compound & symmetry & method & result \\
\hline
CuAl & R-3m, No. 166 & PET-OMAD-S (machine-learned potential) & unit cell volume (hexagonal axes) 162.0 Å³; number of atoms in the cell 12 \\
TaOI2 & C2/m & rVV10 & cell volume V (Z = 4) 439.0 Å³ \\
CsGdTe₄ & P4/nbm, No. 125 & r2SCAN+rVV10 & cell volume V (Z = 2) 445.9 Å³ \\
PtLiZn & I4mm & DFT (r2SCAN) & cell volume (6 atoms) 79.86 Å³ \\
Ca₂Mg₄Zn & R-3m, No. 166 & DFT (LDA) & cell volume (hexagonal axes, Z = 3) 511.3 Å³ \\
Mn3TeO8 & P2 & DFT (r2SCAN) & conventional cell volume (Z = 1) 122.6 Å³; volume per atom 10.21 Å³ \\
Cd₂SeTe & P3m1, No. 156 & hybrid DFT (HSE06) & unit cell volume 385.2 Å³; number of atoms in the cell 12; volume per atom 32.10 Å³ \\
B2 HfCo & Pm-3m, No. 221 & DFT (r2SCAN) & unit cell volume 31.82 Å³; number of atoms in the cell 2 \\